Computed values

antifluorite sodium selenide / DFT (PBEsol) / unit cell volume: 309.2 Å³ / number of atoms in the cell: 12
CrTaC2 in No. 174 / PET-OMat-S (machine-learned potential) / unit cell volume (12 atoms): 126.9 Å³ / volume per atom: 10.58 Å³
rock-salt calcium telluride in No. 225 / PET-OMat-S (machine-learned potential) / unit cell volume (8 atoms): 262.1 Å³
NbRu5NiAl5 in No. 119 / DFT (PBEsol) / unit cell volume (Z = 2): 320.9 Å³ / volume per atom: 13.37 Å³